{"compound": "ScGa3O6", "space_group": "R3, rhombohedral", "method": "DFT (PBE)", "cell volume (hexagonal axes) [Å³]": 317.3, "number of formula units Z": 3}
{"compound": "Ti3Mo2Cu5", "space_group": "P3m1", "method": "DFT (r2SCAN)", "cell volume (Z = 1) [Å³]": 141.6}
{"compound": "Cs3Au2I", "space_group": "Immm, orthorhombic", "method": "PET-OMat-S (machine-learned potential)", "cell volume [Å³]": 658.8, "number of atoms in the cell": 12}
{"compound": "Ti2O2N", "space_group": "Immm", "method": "DFT (r2SCAN)", "cell volume [Å³]": 106.7, "number of atoms in the cell": 10}
{"compound": "Na2ThN2", "space_group": "P-3m1, trigonal", "method": "DFT (r2SCAN)", "cell volume (5 atoms) [Å³]": 78.95, "volume per atom [Å³]": 15.79}
{"compound": "SnCN2", "space_group": "P63/mmc, hexagonal", "method": "DFT-LDA", "cell volume [Å³]": 123.9, "number of atoms in the cell": 8}
{"compound": "Pb2Ga2S5", "space_group": "Pna21, orthorhombic", "method": "DFT (r2SCAN)", "cell volume [Å³]": 891.0, "number of formula units Z": 4, "volume per atom [Å³]": 24.75}
{"compound": "PbSn4S5", "space_group": "I4/mmm", "method": "DFT (PBE)", "cell volume (Z = 2) [Å³]": 514.5}
{"compound": "Ta4VB6", "space_group": "Cmmm, orthorhombic", "method": "SOGGA11", "cell volume [Å³]": 235.7, "number of atoms in the cell": 22}
{"compound": "Tl6TeO12", "space_group": "R-3, rhombohedral", "method": "r2SCANh", "cell volume (hexagonal axes, 57 atoms) [Å³]": 765.5}
{"compound": "BaAu3", "space_group": "R-3m, rhombohedral", "method": "SOGGA11", "cell volume (hexagonal axes) [Å³]": 330.3, "number of formula units Z": 3}
{"compound": "LiH4WNS4", "space_group": "I-4", "method": "HSE06+D3", "cell volume (22 atoms) [Å³]": 376.5, "volume per atom [Å³]": 17.11}
{"compound": "TiS2", "space_group": "Pbcn, orthorhombic", "method": "DFT (PBE)", "cell volume [Å³]": 232.0, "number of atoms in the cell": 12}
{"compound": "CaCdGa3", "space_group": "F222, orthorhombic", "method": "DFT (PBEsol)", "cell volume [Å³]": 408.8, "number of atoms in the cell": 20}
{"compound": "Th3N4", "space_group": "R-3m", "method": "DFT (PBEsol)", "cell volume (hexagonal axes, 21 atoms) [Å³]": 347.1, "volume per atom [Å³]": 16.53}
{"compound": "RbNaNi2Rh2AlSi3", "space_group": "P4mm", "method": "r2SCAN+rVV10", "cell volume [Å³]": 181.7, "number of atoms in the cell": 10}
{"compound": "CaMg2Hg", "space_group": "Cmcm", "method": "DFT (r2SCAN)", "cell volume (16 atoms) [Å³]": 407.8, "volume per atom [Å³]": 25.49}
{"compound": "Ti2TcGa", "space_group": "Fm-3m, cubic", "method": "DFT (r2SCAN)", "cell volume [Å³]": 241.9, "number of atoms in the cell": 16}
{"compound": "Sr2In3As3", "space_group": "P4mm", "method": "DFT (PBEsol)", "cell volume [Å³]": 204.4, "number of formula units Z": 1}
{"compound": "Bi2BrI5", "space_group": "Cm, monoclinic", "method": "PBE+D3(BJ)", "cell volume [Å³]": 662.0, "number of formula units Z": 2}
{"compound": "Ta3W5", "space_group": "Pmmm, orthorhombic", "method": "AM05", "cell volume (8 atoms) [Å³]": 129.8}
{"compound": "SiGa", "space_group": "I-4m2, tetragonal", "method": "DFT (PBE)", "cell volume [Å³]": 68.90, "number of formula units Z": 2}
{"compound": "Zn16CO15", "space_group": "Cm, monoclinic", "method": "B3LYP", "cell volume (Z = 2) [Å³]": 791.7}
{"compound": "Ti2Pt2GeC", "space_group": "R3m, rhombohedral", "method": "PET-OMAD-S (machine-learned potential)", "cell volume (hexagonal axes) [Å³]": 282.8, "number of atoms in the cell": 18}